Calculated properties

[GGA-PBEsol] Zr5Pb3O (P63/mcm): total magnetic moment = 0.00 μB per formula unit
[HSE] Sc2MnGeO6 (R3) (remark: other calculations of this phase find no net moment): total magnetic moment per formula unit = 5.0 μB